r2SCAN+rVV10 with HSE06 band edges gives phosphorus-site silicon in Ba$_{2}$GeP$_{2}$ (P2$_{1}$/c, #14) (site 4e at 0.24 0.1 0.67) a zero-phonon energy for hole capture at a centre of charge -1 of 0.49 eV, a reorganization energy for hole capture by the q = -1 defect of 0.15 eV, a mean phonon energy of the q → q + 1 hole-capture transition with q = -1 of 26 meV, a lower bound on the Huang–Rhys factor S for hole capture in charge state -1 of 5.8, a ΔE$_{b}$ (classical, nonradiative hole capture, q = -1) of 0.20 eV and an emission peak energy for radiative hole capture in charge state -1 of 0.34 eV.

r2SCAN+rVV10 with HSE06 band edges gives F on O's site in Sn2O3 (R-3) (remark: further charges may be stable) a no-phonon line energy for electron trapping by the defect in charge state 0 of 1.94 eV, a reorganisation energy λ for electron capture by a centre of charge 0 of 1.15 eV, an average phonon energy for electron capture in charge state 0 of 43 meV, a lower limit on the Huang–Rhys factor for electron capture by a center of charge 0 of 26.7, a classical electron capture barrier ΔE$_{b}$ (initial charge 0) of 0.13 eV and a PL peak position for radiative electron capture by the 0 charge state of 0.79 eV.

r2SCAN with HSE06 band edges gives interstitial Ba in BaAl4O7 (Pmn21) (remark: further charges may be stable) a zero-phonon energy for hole capture at a centre of charge +1 of 5.13 eV, a reorganization energy for hole capture by the q = +1 defect of 0.77 eV, a mean phonon energy of the q → q + 1 hole-capture transition with q = +1 of 62 meV, an emission peak energy for radiative hole capture in charge state +1 of 4.36 eV and a photoluminescence linewidth at 300 K for recombination of a valence-band hole with the defect in charge state +1 of 0.56 eV.

r2SCAN with HSE06 band edges predicts that the yttrium self-interstitial in orthorhombic yttrium(III) fluoride (Pnma, #62) has a zero-phonon energy for hole capture at a centre of charge +2 of 6.78 eV, a reorganization energy for hole capture by the q = +2 defect of 1.72 eV, a mean phonon energy of the q → q + 1 hole-capture transition with q = +2 of 43 meV, a lower bound on the Huang–Rhys factor S for hole capture in charge state +2 of 40.4, a ΔE$_{b}$ (classical, nonradiative hole capture, q = +2) of 3.73 eV and an emission peak energy for radiative hole capture in charge state +2 of 5.06 eV.

r2SCAN+rVV10 with HSE06 band edges gives Te on Mo's site in 3R-MoTe2 (R3m) (remark: further charges may be stable) a no-phonon line energy for electron trapping by the defect in charge state 0 of 0.67 eV, a reorganisation energy λ for electron capture by a centre of charge 0 of 0.05 eV, a PL peak position for radiative electron capture by the 0 charge state of 0.62 eV and a PL band width W(300 K) for electron capture by the 0 state of 0.12 eV.

r2SCAN with HSE06 band edges predicts that O vacancy in CdZnO2 (Pna21) (site 4a at 0.06 0.61 0.36) (remark: further charges may be stable) has a zero-phonon energy for hole capture at a centre of charge 0 of 1.14 eV, a reorganization energy for hole capture by the q = 0 defect of 0.51 eV, a mean phonon energy of the q → q + 1 hole-capture transition with q = 0 of 26 meV, a lower bound on the Huang–Rhys factor S for hole capture in charge state 0 of 19.3, a ΔE$_{b}$ (classical, nonradiative hole capture, q = 0) of 0.20 eV and an emission peak energy for radiative hole capture in charge state 0 of 0.64 eV.

r2SCAN+rVV10 with HSE06 band edges gives interstitial Sr in Sr2ZnP2 (Cmc21) (remark: further charges may be stable) a zero-phonon energy for hole capture at a centre of charge +1 of 1.16 eV, a reorganization energy for hole capture by the q = +1 defect of 0.42 eV, a mean phonon energy of the q → q + 1 hole-capture transition with q = +1 of 20 meV, a lower bound on the Huang–Rhys factor S for hole capture in charge state +1 of 20.9, a ΔE$_{b}$ (classical, nonradiative hole capture, q = +1) of 0.32 eV and an emission peak energy for radiative hole capture in charge state +1 of 0.73 eV.

r2SCAN with HSE06 band edges gives a tellurium vacancy in ordered AgTe$_{0.5}$S$_{1.5}$ (Cc, #9) (remark: further charges may be stable) a zero-phonon energy for hole capture at a centre of charge -2 of 1.38 eV, a reorganization energy for hole capture by the q = -2 defect of 0.20 eV, an emission peak energy for radiative hole capture in charge state -2 of 1.17 eV and a photoluminescence linewidth at 300 K for recombination of a valence-band hole with the defect in charge state -2 of 0.25 eV.

r2SCAN+rVV10 with HSE06 band edges gives cadmium-site vanadium in ordered CdSe$_{0.25}$S$_{0.75}$ (R3m, #160) (site 3a at 0 0 0) a zero-phonon energy for hole capture at a centre of charge 0 of 1.50 eV, a reorganization energy for hole capture by the q = 0 defect of 0.40 eV, a mean phonon energy of the q → q + 1 hole-capture transition with q = 0 of 25 meV, a lower bound on the Huang–Rhys factor S for hole capture in charge state 0 of 16.0, a ΔE$_{b}$ (classical, nonradiative hole capture, q = 0) of 0.75 eV and an emission peak energy for radiative hole capture in charge state 0 of 1.10 eV.

r2SCAN with HSE06 band edges gives oxygen-site chlorine in ilmenite-type zinc metatitanate (remark: further charges may be stable) a zero-phonon energy for hole capture at a centre of charge 0 of 3.85 eV, a reorganization energy for hole capture by the q = 0 defect of 0.85 eV, a mean phonon energy of the q → q + 1 hole-capture transition with q = 0 of 66 meV, a lower bound on the Huang–Rhys factor S for hole capture in charge state 0 of 12.9, a ΔE$_{b}$ (classical, nonradiative hole capture, q = 0) of 2.63 eV and an emission peak energy for radiative hole capture in charge state 0 of 3.00 eV.

r2SCAN+rVV10 with HSE06 band edges predicts that sulfur-site fluorine in SiSeS (C2/m, #12) has a no-phonon line energy for electron trapping by the defect in charge state +1 of 2.00 eV and a classical electron capture barrier ΔE$_{b}$ (initial charge +1) of 0.04 eV.

r2SCAN with HSE06 band edges gives the sulfur self-interstitial in chalcopyrite silver gallium disulfide a no-phonon line energy for electron trapping by the defect in charge state +1 of 1.75 eV, a reorganisation energy λ for electron capture by a centre of charge +1 of 0.21 eV, an average phonon energy for electron capture in charge state +1 of 38 meV, a lower limit on the Huang–Rhys factor for electron capture by a center of charge +1 of 5.4, a classical electron capture barrier ΔE$_{b}$ (initial charge +1) of 2.88 eV and a PL peak position for radiative electron capture by the +1 charge state of 1.54 eV.

r2SCAN with HSE06 band edges gives Ba on Cs's site in Cs2UO2(P2O7) (Pmmn) (site 4e at 0.25 0.07 0.48) (remark: further charges may be stable) a zero-phonon energy for hole capture at a centre of charge 0 of 2.93 eV, a reorganization energy for hole capture by the q = 0 defect of 0.88 eV, a mean phonon energy of the q → q + 1 hole-capture transition with q = 0 of 85 meV, a ΔE$_{b}$ (classical, nonradiative hole capture, q = 0) of 1.20 eV, an emission peak energy for radiative hole capture in charge state 0 of 2.05 eV and a photoluminescence linewidth at 300 K for recombination of a valence-band hole with the defect in charge state 0 of 0.67 eV.

r2SCAN with HSE06 band edges gives oxygen-site nitrogen in Mg$_{4}$Sb$_{2}$O$_{9}$ (P-3c1, #165) (site 6f at 0.29 0 0.25) a zero-phonon energy for hole capture at a centre of charge -1 of 2.60 eV, a reorganization energy for hole capture by the q = -1 defect of 1.04 eV, a mean phonon energy of the q → q + 1 hole-capture transition with q = -1 of 61 meV, a lower bound on the Huang–Rhys factor S for hole capture in charge state -1 of 17.1, a ΔE$_{b}$ (classical, nonradiative hole capture, q = -1) of 0.58 eV and an emission peak energy for radiative hole capture in charge state -1 of 1.56 eV.

r2SCAN with HSE06 band edges predicts that the rubidium self-interstitial in ThRb$_{2}$F$_{6}$ (P-62m, #189) (remark: further charges may be stable) has a zero-phonon energy for hole capture at a centre of charge 0 of 7.13 eV, a reorganization energy for hole capture by the q = 0 defect of 1.45 eV, a mean phonon energy of the q → q + 1 hole-capture transition with q = 0 of 47 meV, a lower bound on the Huang–Rhys factor S for hole capture in charge state 0 of 30.9, a ΔE$_{b}$ (classical, nonradiative hole capture, q = 0) of 5.57 eV and an emission peak energy for radiative hole capture in charge state 0 of 5.68 eV.

r2SCAN with HSE06 band edges gives oxygen-site sulfur in calcite-type zinc(II) carbonate (remark: further charges may be stable) a no-phonon line energy for electron trapping by the defect in charge state +1 of 4.57 eV, a reorganisation energy λ for electron capture by a centre of charge +1 of 0.80 eV, an average phonon energy for electron capture in charge state +1 of 90 meV, a lower limit on the Huang–Rhys factor for electron capture by a center of charge +1 of 8.9, a classical electron capture barrier ΔE$_{b}$ (initial charge +1) of 4.41 eV and a PL peak position for radiative electron capture by the +1 charge state of 3.77 eV.